First-principles data

Ga2Sc6O (Fm-3m)
functional: DFT (r2SCAN)
site-projected magnetic moment of Sc: 0.28 Bohr magnetons
site-projected magnetic moment of Ga: -0.06 Bohr magnetons

VP4O12 (C2/m)
functional: r2SCAN+U
electron effective mass: 43.00 m_e

SnBaF6 (R-3m), uniaxial strain ∥ [11-20]: +2%, transverse dimensions constant
functional: DFT-PBEsol
total energy per atom referenced to zero strain: 1.435 meV atom⁻¹
tension-positive uniaxial stress: 1.445 GPa

GaIn3La4 (Pmm2)
functional: DFT (r2SCAN)
plasma frequency: 1.92 eV
rms band velocity at the Fermi level: 2.97 ×10⁵ m/s
ρλ: 44.1 ×10⁻¹⁶ Ω m²
minimum plasma frequency: 1.65 eV
largest principal plasma frequency: 2.19 eV
ρ × λ (best axis): 35.4 ×10⁻¹⁶ Ω m²

Co2FeSi(111) contact to Ag2BaGeS4(100)
functional: r2SCAN+rVV10 with HSE06 band edges
remark: this method failed a lab check: a barrier's change between two metals on one substrate
electron Schottky barrier: 1.08 eV
hole Schottky barrier: 0.543 eV

ZnSnSb0.75P1.25 (I-42d), random alloy
functional: r2SCAN+rVV10
formation enthalpy: -0.16 eV atom⁻¹

C40Si60 glass (2.644 g/cc)
functional: r2SCAN+rVV10
remark: a learned potential made the glass; this method failed its lab check; its conductivities tend to be low
κAF(600 K): 1.24 W/(m K)

Ni17Sc2C3 (R-3m)
functional: DFT (r2SCAN)
mean atomic volume: 11.1 Å^3/atom

Y15C19 (P4/mnc)
functional: DFT (r2SCAN)
N(EF): 0.25 per eV per atom

K2Ni(SO4)2·6H2O (P21/c)
functional: r2SCAN+U shifted to the HSE06 gap
refractive index nearly perpendicular to (100) at a wavelength of 589 nm: 1.51
refractive index along the b axis at 589 nm: 1.52
index of refraction at 589 nm for light polarized 3° from the c-axis: 1.53
experiment: refractive index 1.492 (monoclinic, at 589 nm, middle principal value)

InAu6 (P4/mmm), point defect Cd_In, on 1 of 4 sublattice sites
functional: SevenNet-0 (machine-learned potential)
ΔE_sub: -0.02 eV

Os2NdB2 (Fddd)
functional: DFT (r2SCAN)
shear modulus: 65.8 GPa
Young's modulus: 178 GPa
negative ratio of transverse to axial strain: 0.36
theoretical density: 12 g/cm3
incompressibility K: 205 GPa
universal anisotropy index (5G_V/GR + KV/KR − 6): 0.79